First-principles data

Task: estimate the r²SCAN result for AlInCdSe₄ (I4̄).
Answer: M_tot 0.00 μB per formula unit